Computed values

According to r2SCAN+U, Y₅Mo₂O₁₂ in #31 (T/K = 300) has a lattice thermal conductivity within one 100 nm grain (a) of 2.8 W/(m K), a lattice thermal conductivity within one 100 nm grain (b) of 2.4 W/(m K) and a lattice thermal conductivity within one 100 nm grain (c) of 2.9 W/(m K). At the r2SCAN+rVV10 level, KBi₄S₆ in #63 shows a volume of 26.3 Å³ per atom. According to DD-RSH-CAM, a substitutional sulfur impurity at the oxygen site in beta-boric oxide in #36 (on the 4a site, fractional coordinates 0, 0.25, 0.93) has a transition level below conduction band (+2/+1) of 12.27 eV, a transition level above valence band (+1/0) of 3.70 eV, a transition level below conduction band (+1/0) of 9.27 eV, a transition level above valence band (0/-2) of 9.21 eV and a transition level below conduction band (0/-2) of 3.75 eV. At the r2SCAN level, CuAu8In2 in Immm shows a quadrupole coupling size (In) of 115 MHz and a highest NQR line (In) of 18.6 MHz. According to r2SCAN+U, FeO(OH) in P-1 has a net magnetic moment of 0.00 μB per atom. According to r2SCAN+rVV10, CaLa₂Bi₃ in #71 has a formation energy of -1.10 eV per atom. At the r2SCAN+rVV10 level, a 2D sheet of Ni₅AlSe₂ in #139 (1L) shows a cleavage energy of 0.44 J/m². At the GAM level, Sr₄SeTe₃ in #65 shows a volume of 38.0 Å³ per atom. At the r2SCAN+rVV10 shifted to the HSE06 gap level, Tl2CeBr2Cl4 in C2/m shows a calculated onset above band gap of 0.25 eV, an onset of direct absorption at 10 per μm of 3.08 eV, a direct absorption at 589 nm of 0.00 per μm and an efficiency of an ideal solar cell 0.5 μm thick by direct absorption of 7.4 %. According to SCAN+rVV10, a neutral vacancy on the tungsten sublattice (next to 4 Mo and 4 W) in NbW₃Mo₂ in #123 (cell size N_atoms = 24) has a density of states within about 0.4 eV of the Fermi level of 0.619 states/eV per atom. At the r2SCAN+U level, KBaUO4 in I4mm shows a largest spin moment within a sphere of 0.86 μB. At the LDA level, MgPb4Te2S2Se in C2/m shows a hole mass (harmonic mean over directions) of 0.147 m_e. According to r2SCAN, NbCoNiPt in #47 has a net magnetic moment of 0.00 μB per atom. At the r2SCAN+U level, BaLuCuFeO₅ in #99 shows a largest spin moment within a sphere of 3.72 μB. According to SevenNet-0 (machine-learned potential), Sc₄RuCo in #123 (ε_biax = +1.5% in the (001) plane, all other strains zero) has an energy relative to the unstrained cell of 5.716 meV/atom and a mean in-plane stress, positive in tension of 3.062 GPa. At the r2SCAN level, 4H-zinc(II) sulfide ((112̄0) biaxial strain, ε = -0.5%) shows a median energy of the optical transitions of 6.866 eV, an energy relative to the unstrained cell of 0.482 meV/atom and a mean in-plane stress, positive in tension of -0.695 GPa. According to r2SCAN+rVV10, (NH₄)₂S₂O₅ in #62 has a distance to the next valence band of 0.00 eV. According to PBEsol, WPt₂ in #71 has a shear modulus of 157 GPa and a Young's modulus of 405 GPa. According to r2SCAN, CrFe in #129 has a mean interband ε2 from 800 to 2500 nm of 26. At the r2SCAN level, La₂Co₄InGe₃ in #115 shows a shear modulus of 51.5 GPa, a Young's modulus of 129 GPa, a Poisson ratio of 0.25, a density of 7.64 g/cm³, a hydrostatic bulk modulus of 86.8 GPa and a universal anisotropy index of 0.40. At the r2SCAN level, Ca₃Pd₄Al₇ in #12 shows a resistivity times mean free path along worst axis of 37.1 ×10⁻¹⁶ Ω m². According to HSE06, Rb₃AlAs₂ in #72 has a calculated least direct gap of 1.03 eV and a calculated band gap with spin-orbit coupling of 1.03 eV. At the r2SCAN level, Sc₂Ni₂In in #127 shows a resistivity rise at 300 K of 0.36 % per K, a resistivity at 77 K of 4.8 μΩ cm, a resistivity of 8nm wire along best of three axes at 300 K of 23 μΩ cm, a current weighted mean free path at 300 K of 6.3 nm, a Drude lifetime at 300 K of 14 fs and an electronic thermal conductivity by Wiedemann Franz at 300 K of 24 W/(m K). At the r2SCAN with HSE06 band edges level, an indium-on-gallium antisite in luzonite-type InGa₃N₄ (in equilibrium with the host's decomposition products) shows a formation energy with Fermi level in mid gap of 0.16 eV.